First-principles data

CrGe₂ [#180]
functional: r2SCAN
unit cell volume: 122.5 Å³
number of atoms in the cell: 9

MnLi₃₁O₈Cl₁₆ [#99]
functional: r2SCAN
unit cell volume: 763.3 Å³
number of formula units Z: 1

PdBiLaS₅ [#26]
functional: r2SCAN+rVV10
unit cell volume: 336.8 Å³
number of formula units Z: 2

TaSiP [P4/nmm]
functional: r2SCAN+SOC
unit cell volume: 90.43 Å³
number of atoms in the cell: 6
volume per atom: 15.07 Å³

ZnBa [#221]
functional: BLYP
unit cell volume (Z = 1): 67.11 Å³
volume per atom: 33.55 Å³

Bi₃Na₆K₆Sb [#8]
functional: PET-OMat-S (machine-learned potential)
unit cell volume (Z = 2): 1225 Å³
volume per atom: 38.29 Å³

SiGe [#8]
functional: PW91
unit cell volume: 357.5 Å³
number of formula units Z: 8
volume per atom: 22.34 Å³

zirconium diselenide [#141]
functional: PBEsol
unit cell volume (Z = 4): 305.6 Å³
volume per atom: 25.46 Å³